Simulation summary

La2FeRuSi4 in Amm2; DFT (r2SCAN); unit cell volume (Z = 2): 300.8 Å³; volume per atom: 18.80 Å³
palladium; CHGNet 0.3.0 (machine-learned potential); volume of the unit cell (4 atoms): 61.78 Å³; volume per atom: 15.44 Å³
AgAu2PS4 in I-42m; PET-OMat-S+D3(BJ) (machine-learned potential); volume of the conventional unit cell (Z = 2): 331.7 Å³; volume per atom: 20.73 Å³
Ba2Rh in P4_2/mnm; DFT (r2SCAN); cell volume (6 atoms): 245.1 Å³; volume per atom: 40.85 Å³
CaLaCo4B4 in P4/mmm; DFT (r2SCAN); cell volume V (10 atoms): 127.8 Å³
Mg3IrSn3 in P6_3/mmc; DFT (r2SCAN); unit cell volume: 298.5 Å³; number of atoms in the cell: 14; volume per atom: 21.32 Å³
InCuSe in R-3m; N12; unit cell volume (hexagonal axes, 36 atoms): 866.6 Å³
CaLa2TiO6 in P2_1/c; MACE-MPA-0 (machine-learned potential); unit-cell volume (Z = 2): 276.3 Å³; volume per atom: 13.81 Å³
CePtGe in I4_1md; DFT (r2SCAN); cell volume (Z = 4): 267.5 Å³
LuMoO4F in P-1; DFT (r2SCAN); volume of the conventional unit cell: 219.7 Å³; number of atoms in the cell: 14
V8O in I4/mmm; DFT (r2SCAN); volume of the conventional unit cell (Z = 2): 225.0 Å³
FeNiO2 in P4/mmm; DFT-PBEsol; unit-cell volume (Z = 1): 36.97 Å³
Ag2Zn3Tl3 in R32; PET-OMat-S (machine-learned potential); unit-cell volume (hexagonal axes): 531.4 Å³; number of formula units Z: 3; volume per atom: 22.14 Å³
H2CdSiO4 in Pm; MACE-MPA-0 (machine-learned potential); unit-cell volume: 68.93 Å³; number of atoms in the cell: 8; volume per atom: 8.617 Å³
Pt4Bi7Sb in R3; WC; cell volume (hexagonal axes): 922.2 Å³; number of atoms in the cell: 36; volume per atom: 25.62 Å³
Hf5ZrSn2Ge in Amm2; DFT-PBEsol; unit-cell volume (Z = 2): 373.6 Å³
ZnGa2TiN4 in P2_1; DFT (r2SCAN); unit cell volume: 373.4 Å³; number of formula units Z: 4
Ca2PdGa3 in Fmmm; DFT-PBEsol; cell volume V: 980.8 Å³; number of atoms in the cell: 48
Pb4STe2Se in I4/mmm; MACE-MPA-0 (machine-learned potential); volume of the unit cell: 1033 Å³; number of formula units Z: 4
ScAgZn2 in F-43m; hybrid DFT (HSE06); unit cell volume: 272.6 Å³; number of atoms in the cell: 16
P2SSe2 in C2/m; r2SCAN+D3(BJ); cell volume V (20 atoms): 440.3 Å³
Ni6Ge2Si in P-62m; rMS-RPBEl; volume of the conventional unit cell: 102.6 Å³; number of formula units Z: 1; volume per atom: 11.40 Å³
Ti4VN4 in I4/m; DFT (r2SCAN); unit-cell volume: 183.1 Å³; number of atoms in the cell: 18
Cr3Ga in Pm-3n; SevenNet-0 (machine-learned potential); unit cell volume: 96.79 Å³; number of formula units Z: 2
lithium nickel dioxide in P4/mmm; DFT-PBE; unit-cell volume (4 atoms): 32.24 Å³
MnGe in P213; PET-OMat-S (machine-learned potential); volume of the unit cell: 109.2 Å³; number of atoms in the cell: 8
Cd2As2O7 in C2/c; hybrid DFT (HSE06) (remark: doubtful); volume of the unit cell: 610.0 Å³; number of atoms in the cell: 44
CuBeAsO4 in I-4; DFT (r2SCAN); unit cell volume (14 atoms): 156.0 Å³
ScIrRhGa in I-4m2; hybrid DFT (HSE06); conventional cell volume (Z = 2): 118.7 Å³; volume per atom: 14.84 Å³
platinum digermanide in Pnnm; DFT-PBEsol; volume of the unit cell: 104.7 Å³; number of atoms in the cell: 6
Rb4LiCe3Te8 in R-3m; r2SCAN+rVV10; unit-cell volume (hexagonal axes, 48 atoms): 1821 Å³
HgAl4As4S in R3m; DFT (r2SCAN); unit cell volume (hexagonal axes): 700.8 Å³; number of atoms in the cell: 30; volume per atom: 23.36 Å³